First-principles data

When monoclinic K3Ta2AsSe11 (Cc) is calculated with revPBE, the cell volume (68 atoms) is 2267 Å³ and the volume per atom is 33.34 Å³.

When rhombohedral AgNiAsBr (R3m) is calculated with PET-OMat-S (machine-learned potential), the cell volume (hexagonal axes, Z = 3) is 241.9 Å³.

When triclinic C10H6Br2N4 (P-1) is calculated with r²SCAN+D3(BJ), the cell volume V (44 atoms) is 535.7 Å³.

We ran r²SCAN+U on Ac3Zn2MnO9 (P-3m1) and found that its volume of the unit cell is 185.1 Å³, its number of atoms in the cell is 15 and its volume per atom is 12.34 Å³.

We ran r2SCAN meta-GGA on Ti3Ni4As4 (Pm) and found that its volume of the unit cell is 159.2 Å³ and its number of formula units Z is 1.

When trigonal Ho2O2S (P-3m1) is calculated with DFT (PBEsol), the unit cell volume is 79.31 Å³ and the number of formula units Z is 1.

When orthorhombic K2Na2HfTe4 (C222) is calculated with HSE06 hybrid DFT, the unit cell volume is 778.0 Å³, the number of formula units Z is 2 and the volume per atom is 43.22 Å³.

We ran SevenNet-l3i5 (machine-learned potential) on monoclinic Cs2Ga2BiAsO (Cm) and found that its unit cell volume (Z = 2) is 442.3 Å³.

When rutile-type ZrO2 is calculated with DFT (PBE), the unit-cell volume is 78.99 Å³ and the number of atoms in the cell is 6.

We ran r2SCAN meta-GGA on tetragonal Zr2Pd2Cu (P4/mbm) and found that its conventional cell volume is 180.8 Å³ and its number of atoms in the cell is 10.

When GeSc2SeTe3 (Imm2) is calculated with DFT (PBE), the unit cell volume is 390.7 Å³ and the number of atoms in the cell is 14.

When Mo2MnB2 (Immm) is calculated with r2SCAN meta-GGA, the unit-cell volume is 105.6 Å³ and the number of formula units Z is 2.

When orthorhombic Ba2CdGeO5 (Pmm2) is calculated with MACE-MPA-0 (machine-learned potential), the unit cell volume is 158.2 Å³ and the number of atoms in the cell is 9.

We ran PET-MAD-S 1.6 (machine-learned potential) on tetragonal RuIrZnSn (P4mm) and found that its unit cell volume is 59.85 Å³ and its number of atoms in the cell is 4.

When cubic Ba2AlTaO6 (Fm-3m) is calculated with DFT (PBEsol), the volume of the unit cell (Z = 4) is 500.2 Å³.

When tetragonal CsNa2CuO2 (I4/mmm) is calculated with GAM, the unit-cell volume (Z = 2) is 232.9 Å³.

We ran DFT (PBE) on cubic KRbMn2F6 (Fm-3m) and found that its unit cell volume is 625.0 Å³, its number of formula units Z is 4 and its volume per atom is 15.63 Å³.

When rhombohedral Eu2BeSiF2 (R3m) is calculated with HSE06 hybrid DFT, the volume of the unit cell (hexagonal axes) is 336.4 Å³ and the number of formula units Z is 3.

We ran r²SCAN+D4 on SbCl5 (P63/mmc) and found that its volume of the conventional unit cell (Z = 2) is 376.8 Å³ and its volume per atom is 31.40 Å³.

When cubic MgZrAuAg (F-43m) is calculated with optB86b-vdW, the unit-cell volume is 298.2 Å³ and the number of formula units Z is 4.

When hexagonal ZrTiTaB6 (P6mm) is calculated with r2SCAN meta-GGA, the unit cell volume is 83.52 Å³, the number of formula units Z is 1 and the volume per atom is 9.280 Å³.

When orthorhombic PtCuAl2 (Imm2) is calculated with MACE-MPA-0 (machine-learned potential), the unit cell volume (Z = 2) is 114.0 Å³.

We ran MACE-MPA-0 (machine-learned potential) on monoclinic Eu6STe5 (C2/m) and found that its conventional cell volume (24 atoms) is 795.1 Å³.

We ran HSE06 hybrid DFT on rhombohedral Mg2AsBr (R-3m) and found that its volume of the conventional unit cell (hexagonal axes) is 274.3 Å³ and its number of formula units Z is 3.